HSE06 run on CaSnN2 (space group I-42d) finished: unit cell volume = 253.7 Å³, number of atoms in the cell = 16, volume per atom = 15.86 Å³
PET-OMat-S (machine-learned potential) run on ZrCo5 (space group F-43m) finished: unit cell volume = 305.6 Å³, number of atoms in the cell = 24, volume per atom = 12.73 Å³
r2SCAN run on Li2TiN2 (space group P-3m1) finished: unit cell volume (5 atoms) = 43.70 Å³
r2SCAN run on Rh6IrZn (space group P4/mmm) finished: unit cell volume (8 atoms) = 110.0 Å³
r2SCAN run on Lu3O (space group P-3m1) finished: unit cell volume (8 atoms) = 190.4 Å³, volume per atom = 23.80 Å³
N12 run on MgAgAsO4 (space group Cmcm) finished: unit cell volume = 332.6 Å³, number of formula units Z = 4
PBE run on Na2SnMoO6 (space group R-3) finished: unit cell volume (hexagonal axes) = 367.7 Å³, number of formula units Z = 3
PET-OMat-S (machine-learned potential) run on TiW2AlC2 (space group P6_3/mmc) finished: unit cell volume (12 atoms) = 146.7 Å³